formula  system  theory  formation energy [eV]
Sb2Se3 (diantimony triselenide)  neutral antimony monovacancy (V_Sb) (6-fold site) in a sheet, Sb-rich limit, 30-atom supercell  DFT (PBEsol)  2.56